Simulation summary

Sc4GeN3 [P6_3/mmc, no. 194] by r2SCAN+rVV10 => total magnetic moment per formula unit 0.00 μB
SmN [Fm-3m] by r2SCAN+rVV10 (remark: 4f moments left out) => magnetic moment per formula unit 0.00 μB